DFT results

C<sub>10</sub>H<sub>16</sub>I<sub>2</sub>N<sub>2</sub>O<sub>2</sub> (P2<sub>1</sub>/c, monoclinic)
functional: r2SCAN+rVV10
mean net atomic charge of C from Bader analysis: 0.04 e
mean net atomic charge of H from Bader analysis: 0.37 e
mean net atomic charge of O from Bader analysis: -1.23 e
mean net atomic charge of N from Bader analysis: -1.21 e
mean net atomic charge of I from Bader analysis: -0.70 e

erbium on a SiGe(100) substrate
functional: r2SCAN meta-GGA
areal energy density of the interface: -3.00 J/m^2

M-type LuTaO4 (C2/c), interstitial O
functional: r2SCAN with HSE06 band edges
remark: further charges may be stable
E<sub>ZPL</sub> (electron capture, initial charge 0): 2.88 eV
classical barrier for nonradiative electron capture in the 0 charge state: 0.00 eV

Fd-3m MgCu2(100) on Fm-3m BaO(100)
functional: r2SCAN+rVV10 with HSE06 band edges
remark: this method failed a lab check: a barrier's change between two metals on one substrate
electron barrier height: 0.613 eV
hole barrier height: 2.61 eV

Ti<sub>6</sub>RhTe<sub>2</sub> (P-62m, hexagonal)
functional: SCAN
DOS within ~0.2 eV of E<sub>F</sub>: 0.780 states/eV per atom

Ni<sub>3</sub>Cr(PO<sub>4</sub>)<sub>4</sub> (Pm, monoclinic)
functional: r2SCAN+U
calculated full band gap of the gapped spin channel: 2.77 eV

VH<sub>2</sub>P<sub>3</sub>O<sub>10</sub> (P2<sub>1</sub>/c, monoclinic)
functional: r2SCAN+U shifted to the HSE06 gap
n(0): 1.60
ε<sub>∞</sub>: 2.56
refractive index at a wavelength of 589 nm: 1.61
long-wavelength refractive-index anisotropy: 0.038
optical birefringence at 589 nm: 0.042
Abbe number (ν<sub>d</sub>): 54

Ra<sub>2</sub>CrNbO<sub>6</sub> (Fm-3m, cubic)
functional: r2SCAN+U
m<sub>e</sub>*: 0.76 mₑ

Ce3Al2I2 (C2/m)
functional: r2SCAN+rVV10
Ce 5d orbital occupancy per atom: 2.2
occupied Ce 5d band center relative to the Fermi level: -2.04 eV
Ce 4f orbital occupancy per atom: 1.2
occupied Ce 4f band center relative to the Fermi level: -0.59 eV
Al 3p orbital occupancy per atom: 2.2
occupied Al 3p band center relative to the Fermi level: -1.92 eV

YScCu<sub>2</sub>Ga<sub>2</sub> (P-3m1, trigonal), under 6 GPa
functional: HSE06 hybrid DFT
wavenumber of the lowest-lying optical phonon at the Brillouin zone centre (negative if imaginary): 95.42 cm⁻¹

LaP5 (P21/m)
functional: HSE06 hybrid DFT
calculated minimum direct band gap: 0.68 eV
calculated band gap with SOC: 0.60 eV

TlScSe2 (R-3m)
functional: r2SCAN+rVV10
Tl 6s orbital occupancy per atom: 1.9
thallium 6s band centre (filled states only, valence band top at zero): -5.39 eV
Tl 6p orbital occupancy per atom: 1.0
Sc 3d orbital occupancy per atom: 1.6
Se 4p orbital occupancy per atom: 4.7
selenium 4p band centre (filled states only, valence band top at zero): -3.08 eV

Ca<sub>2</sub>Rh<sub>3</sub>CuSn<sub>4</sub> (P-4m2, tetragonal)
functional: r2SCAN meta-GGA
CIE L*: 79
CIELAB a*: 0.00
CIELAB yellow-blue coordinate b*: 12
C*: 12

HfSn<sub>2</sub>Se<sub>6</sub> (C2/m, monoclinic)
functional: r2SCAN+rVV10
remark: without LO-TO splitting
ω<sub>max</sub>(Γ): 243 cm⁻¹

MnTaO<sub>4</sub> (P2/c, monoclinic)
functional: r2SCAN+U
Mn 3d orbital occupancy per atom: 4.9
manganese 3d band centre (filled states only, valence band top at zero): -3.93 eV
Ta 5d orbital occupancy per atom: 2.3
tantalum 5d band centre (filled states only, valence band top at zero): -4.83 eV
O 2p orbital occupancy per atom: 5.0
oxygen 2p band centre (filled states only, valence band top at zero): -3.64 eV

GdGaF<sub>6</sub> (R-3, rhombohedral)
functional: r2SCAN meta-GGA
distance to the convex hull: 56 meV/atom
cohesive energy E<sub>c</sub>: 5.12 eV per atom
mass per unit volume: 4.67 g cm⁻³

La2SeF4 (P42/mnm)
functional: r2SCAN meta-GGA
effective hole mass parallel to the ab plane: 8.1 mₑ
hole effective mass along c: 0.73 mₑ

Zr (Fm-3m)
functional: r2SCAN meta-GGA
r2SCAN resistivity of a square wire of width 8 nm at 300 K, including any spin-orbit correction: 39.8 micro-ohm cm
electron Drude lifetime τ<sub>D</sub> at T = 300 K from r2SCAN, with spin–orbit correction if any: 3.4 fs
ρ<sub>ph</sub>(77 K) from Ziman's resistivity formula: 6.66 micro-ohm cm
bare plasma frequency from the r2SCAN functional, after any correction for spin-orbit effects: 6.54 eV
temperature coefficient of the phonon-limited resistivity at 300 K (r2SCAN, with any spin-orbit correction): 0.348 % per K
r2SCAN electrical resistivity anisotropy ratio (max/min, including any SOC correction): 1.00

Cs<sub>2</sub>LiNiBr<sub>6</sub> (P-3m1, trigonal)
functional: r2SCAN+U+rVV10
DOS at the Fermi level: 0.28 per eV per atom

NiPd (Pmma, orthorhombic)
functional: r2SCAN meta-GGA
interband contribution to ε<sub>2</sub> at 0.5 eV: 89
interband contribution to ε<sub>2</sub> at 0.75 eV: 58
interband contribution to ε<sub>2</sub> at 1 eV: 39
interband contribution to ε<sub>2</sub> at 1.25 eV: 34
interband contribution to ε<sub>2</sub> at 1.5 eV: 28
interband contribution to ε<sub>2</sub> at 2 eV: 19

KCuUSe<sub>3</sub> (Cmcm, orthorhombic)
functional: r2SCAN+rVV10
enthalpy of formation: -1.31 eV per atom

La<sub>3</sub>Rh<sub>2</sub>Pt<sub>2</sub>Ge<sub>4</sub> (Immm, orthorhombic)
functional: r2SCAN meta-GGA
d<sub>NN</sub>(Rh–Ge): 2.46 angstrom
d<sub>NN</sub>(Pt–Ge): 2.50 angstrom
d<sub>NN</sub>(La–Ge): 3.22 angstrom

Nb<sub>2</sub>SbO<sub>7</sub>F (Cmmm, orthorhombic), (001) in-plane biaxial strain of -1.5%
functional: r2SCAN meta-GGA
hole eff. mass (directional harmonic avg.): 2.149 mₑ
strain energy per atom: 11.12 meV/atom
average in-plane stress (tensile positive): -9.774 GPa

CrMnFeGa (I-4m2, tetragonal)
functional: r2SCAN meta-GGA
free-carrier plasma frequency: 3.35 eV
root-mean-square Fermi velocity: 2.71 ×10⁵ m/s
product of electrical resistivity ρ and carrier mean free path λ: 13.2 ×10⁻¹⁶ Ω m²
min. plasma freq.: 3.07 eV
ħω_p (max): 3.49 eV
resistivity × MFP along the best axis: 11.8 ×10⁻¹⁶ Ω m²